Calculated properties

Compound	Space group	Method	Offset of the lowest direct gap above the band gap computed with DD-r²SCANH [eV]
Ca2InSbN4	Pmn21	DD-r2SCANH with spin-orbit coupling	0.02
RuTeSe	Pmn21	DD-r2SCANH with spin-orbit coupling	0.39
CaAgVO4	Pnma	DD-r2SCANH with spin-orbit coupling	0.15
Ca6Ga2As2Se5	R-3m	DD-r2SCANH with spin-orbit coupling	0.03